* triclinic Al2Si4O10(O2) (P-1, #2): r2SCAN+rVV10 unit cell volume 215.1 Å³, number of atoms in the cell 18
* TlSe (R-3m): r2SCAN unit cell volume (hexagonal axes) 335.6 Å³, number of formula units Z 6